Calculated properties

## La2Zn5Pb [Cmcm]
r²SCAN results
remark: metallic, and in good metals electrons carry most of the heat
bulk over shear modulus: 1.64
longitudinal sound speed: 4.02 km/s
transverse sound speed: 2.33 km/s
mean sound speed: 2.59 km/s
Debye temperature: 275 K
minimum lattice thermal conductivity: 0.62 W/(m K)

## Ag$_3$PdY$_4$ [Pmm2]
r²SCAN results
remark: metallic, and in good metals electrons carry most of the heat
bulk over shear modulus: 4.63
longitudinal sound speed: 3.70 km/s
transverse sound speed: 1.52 km/s
mean sound speed: 1.72 km/s
Debye temperature: 177 K
minimum lattice thermal conductivity: 0.45 W/(m K)

## Cu6CoF12 [P-1]
r²SCAN+U results
remark: metallic, and in good metals electrons carry most of the heat
bulk over shear modulus: 3.24
longitudinal sound speed: 4.70 km/s
transverse sound speed: 2.20 km/s
mean sound speed: 2.47 km/s
Debye temperature: 325 K
minimum lattice thermal conductivity: 0.98 W/(m K)

## Be$_2$MgSe$_3$ [Cc]
r²SCAN results
bulk over shear modulus: 1.88
longitudinal sound speed: 5.44 km/s
transverse sound speed: 3.03 km/s
mean sound speed: 3.38 km/s
Debye temperature: 371 K
minimum lattice thermal conductivity: 0.87 W/(m K)